Calculated properties

NaGaO₂ (No. 166) | HSE06 | unit cell volume (hexagonal axes, 12 atoms) 122.9 Å³ | volume per atom 10.24 Å³